DFT results

Crystal	Space group	Functional	Result
Ba4Sr12LaAsS16	I4/m	r²SCAN+rVV10	cell volume 1951 Å³; number of atoms in the cell 68
epsilon-TiO	-	GFN1-xTB (tight binding)	unit cell volume (Z = 3) 60.53 Å³; volume per atom 10.09 Å³
GaB4P4Sb	Imm2	r²SCAN+SOC	unit cell volume (Z = 2) 288.2 Å³
Zn2Cd3Se2Te3	Imm2	DFT (PBEsol)	volume of the conventional unit cell (20 atoms) 581.0 Å³; volume per atom 29.05 Å³
HfCo4Au	F-43m	DFT (r2SCAN)	unit cell volume 318.2 Å³; number of atoms in the cell 24; volume per atom 13.26 Å³
TiHfGe2Si2	C2	DFT (PBEsol)	cell volume V 188.1 Å³; number of atoms in the cell 12
TaHfB2C	R-3m	DFT (r2SCAN)	volume of the conventional unit cell (hexagonal axes, Z = 6) 310.8 Å³
TaNa4O4Cl	C2/c	DFT (PBE)	volume of the unit cell 635.2 Å³; number of formula units Z 4
CoRb2I4	P2_1/m	r²SCAN+U	unit cell volume 625.7 Å³; number of formula units Z 2
B4N3Sb	Pmm2	GFN1-xTB (tight binding)	volume of the conventional unit cell 67.49 Å³; number of atoms in the cell 8
AlAg2Co2Sb	P3m1	SevenNet-l3i5 (machine-learned potential)	unit-cell volume 100.7 Å³; number of atoms in the cell 6
NiCoTa	Cmcm	DFT (PBEsol)	volume of the unit cell 151.3 Å³; number of formula units Z 4